Sr2MgSb2 (Cmc2_1), Mg on the Sr site, site 4a at 0 0.03 0, in the growth that favours it most by r²SCAN+rVV10 with HSE06 band edges → formation energy with Fermi level in mid gap 0.85 eV
Bi2WO4(TeO3)2 (C2/c), Te vacancy, in the growth that favours it most by r²SCAN+rVV10 with HSE06 band edges (remark: further charges may be stable) → formation energy with Fermi level in mid gap 3.42 eV
ZnInGaO4 (R3m), Ca-on-In substitution, in the growth that favours it most by r²SCAN with HSE06 band edges (remark: further charges may be stable) → formation energy with Fermi level in mid gap 1.19 eV
Na3Tm2InSe6 (C2/m), N-on-Se substitution, site 4i at 0.25 0 0.73, in the growth that favours it most by r²SCAN+rVV10 with HSE06 band edges → formation energy with Fermi level in mid gap 2.31 eV
monoclinic AlNbO4, Mg-on-Al substitution, in the growth that favours it most by r²SCAN with HSE06 band edges → formation energy with Fermi level in mid gap 1.06 eV
Ag2SiSe3 (P21/c), Ag vacancy, site 4e at 0.27 0.54 0.76, in the growth that favours it most by r²SCAN with HSE06 band edges → formation energy with Fermi level in mid gap -0.03 eV
CaTiTeO6 (P312), Ca vacancy defect, in the growth that favours it most by r²SCAN with HSE06 band edges (remark: further charges may be stable) → formation energy with Fermi level in mid gap 3.89 eV
r-BS, Se-on-S substitution, in the growth that favours it most by r²SCAN+rVV10 with HSE06 band edges → formation energy with Fermi level in mid gap 0.08 eV